## Ba$_{3}$Mo$_{2}$O$_{7}$ (I4/mmm, no. 139)
hybrid DFT (HSE06) results
unit cell volume (Z = 2): 354.0 Å³
volume per atom: 14.75 Å³

## strontium metasilicate (SrSiO$_{3}$) (Pm$\bar{3}$m, no. 221)
AFQMC results
unit cell volume (5 atoms): 48.88 Å³